Computed values

Q: What does r2SCAN+rVV10 give for K2Ca(SeO3)2 (#166)?
A: The volume is 16 Å³/atom.

Task: estimate the r2SCAN+U result for Ce2Br5 (#11).
Answer: hole mass (at 2° from a) 2.6 m_e, hole mass (along b) 4.6 m_e and hole mass (at 2° from the normal to the ab plane) 25 m_e

Q: What does PET-MAD-S 1.6+D3(BJ) (machine-learned potential) give for Rb2AuH5 (I4mm)?
A: The lowest optical phonon at the zone centre (negative if imaginary) is 74.49 cm⁻¹.

Task: estimate the DFT (r2SCAN) result for MgPdF4 (Cmmm).
Answer: electron density of states mass 5.0 m_e, effective density of conduction states at 300 K 2.8e+20 per cm³, distance to the next conduction band of its spin 0.20 eV, hole mass 6.8 m_e, hole density of states mass 8.6 m_e and effective density of valence states at 300 K 6.3e+20 per cm³

Task: estimate the r2SCAN+rVV10 result for amorphous Ga–Zn–O (28 at.% Ga, 15.1 at.% Zn and 57 at.% O) (remark: a learned potential made the glass).
Answer: density 5.271 g/cm³, Young's modulus 101.008 GPa, mean coordination of the cations 4.322, mean bond length 1.909 Å and formation energy -1.868 eV/atom

Task: estimate the r2SCAN+U result for LiCr2TiO6 (#1).
Answer: site moments (Ti) 0.05 μB

Q: What does r2SCAN+rVV10 give for C34H26Co2N8O10 (#2)?
A: The nearest neighbours (O–H) is 0.97 Å, the nearest neighbours (C–H) is 1.07 Å, the nearest neighbours (C–O) is 1.24 Å, the nearest neighbours (C–N) is 1.32 Å, the nearest neighbours (C–C) is 1.36 Å and the nearest neighbours (Co–O) is 1.93 Å.

Task: estimate the AM05 result for La2Y3LuO9 (#156) (remark: doubtful).
Answer: mean electron effective mass 1.07 m_e